Simulation summary

compound & space group & case & theory & remark & result \\
\hline
HfSe$_2$ monolayer in contact with Hf(0001) & - & - & r²SCAN+rVV10 with HSE06 band edges & this method failed a lab check: a barrier's change between two contacts, against spectra & Φ$_{Bn}$ 0.126 eV; Φ$_{Bp}$ 1.01 eV \\
SrCo$_4$O$_8$ & C2/m & 300 K & r²SCAN+U & - & 50% thermal conductivity accumulation frequency at 100 nm grain size 215 cm^-1; 90% thermal conductivity accumulation frequency at 100 nm grain size 360 cm^-1 \\